{"compound": "K2SnSi3O9", "space_group": "R3, #146", "method": "DFT-r2SCAN", "G-modulus [GPa]": 43.6, "elastic modulus (E) [GPa]": 101, "lateral contraction ratio ν": 0.16, "calculated density [g/cm^3]": 3.19, "inverse volume compressibility [GPa]": 49.1, "elastic anisotropy (universal index)": 0.14}
{"compound": "MgZn3S4", "space_group": "I-42m", "method": "DFT-r2SCAN", "G-modulus [GPa]": 30.5, "elastic modulus (E) [GPa]": 80.4, "lateral contraction ratio ν": 0.32, "calculated density [g/cm^3]": 3.56, "inverse volume compressibility [GPa]": 73.3, "elastic anisotropy (universal index)": 0.94}
{"compound": "LiNbO3-type LiUO3", "method": "DFT-r2SCAN", "G-modulus [GPa]": 59, "elastic modulus (E) [GPa]": 147}
{"compound": "CaMgPt2Al2", "space_group": "P-3m1, #164", "method": "DFT-r2SCAN", "G-modulus [GPa]": 38.4, "elastic modulus (E) [GPa]": 99.2, "lateral contraction ratio ν": 0.29, "calculated density [g/cm^3]": 7.43, "inverse volume compressibility [GPa]": 69.3, "elastic anisotropy (universal index)": 1.0}
{"compound": "Y2GeTe", "space_group": "R-3m, #166", "method": "r2SCAN+rVV10", "G-modulus [GPa]": 43.5, "elastic modulus (E) [GPa]": 107, "lateral contraction ratio ν": 0.23, "calculated density [g/cm^3]": 5.72, "inverse volume compressibility [GPa]": 65.9, "elastic anisotropy (universal index)": 0.68}
{"compound": "rocksalt LaSb", "system": "spin polarization neglected", "method": "DFT-r2SCAN", "G-modulus [GPa]": 33, "elastic modulus (E) [GPa]": 82.6}
{"compound": "YOBr", "space_group": "P4/nmm, #129", "method": "r2SCAN+rVV10", "G-modulus [GPa]": 29.8, "elastic modulus (E) [GPa]": 71.9, "lateral contraction ratio ν": 0.21, "calculated density [g/cm^3]": 5.08, "inverse volume compressibility [GPa]": 27.1, "elastic anisotropy (universal index)": 3.7}
{"compound": "Sr2Au4Al3Sn", "space_group": "P-4m2, #115", "method": "DFT-r2SCAN", "G-modulus [GPa]": 28.4, "elastic modulus (E) [GPa]": 76.1, "lateral contraction ratio ν": 0.34, "calculated density [g/cm^3]": 8.74, "inverse volume compressibility [GPa]": 78.1, "elastic anisotropy (universal index)": 0.42}
{"compound": "C14H10Br2CuN4", "space_group": "P2_1/c, #14", "method": "r2SCAN+rVV10", "G-modulus [GPa]": 8.1, "elastic modulus (E) [GPa]": 21.2, "lateral contraction ratio ν": 0.30, "calculated density [g/cm^3]": 2.26, "inverse volume compressibility [GPa]": 14.1, "elastic anisotropy (universal index)": 3.2}
{"compound": "CaYCuSe2S", "space_group": "Cmcm, #63", "method": "DFT-r2SCAN", "G-modulus [GPa]": 26.7, "elastic modulus (E) [GPa]": 69.6, "lateral contraction ratio ν": 0.31, "calculated density [g/cm^3]": 4.79, "inverse volume compressibility [GPa]": 59.6, "elastic anisotropy (universal index)": 2.4}
{"compound": "Ti4Zn3In", "space_group": "P4/mmm, #123", "method": "DFT-r2SCAN", "G-modulus [GPa]": 69.6, "elastic modulus (E) [GPa]": 173, "lateral contraction ratio ν": 0.24, "calculated density [g/cm^3]": 6.38, "inverse volume compressibility [GPa]": 111, "elastic anisotropy (universal index)": 0.80}
{"compound": "YAuS2", "space_group": "Pnma", "method": "DFT-r2SCAN", "G-modulus [GPa]": 15.4, "elastic modulus (E) [GPa]": 42.2, "lateral contraction ratio ν": 0.37, "calculated density [g/cm^3]": 6.05, "inverse volume compressibility [GPa]": 52.1, "elastic anisotropy (universal index)": 2.0}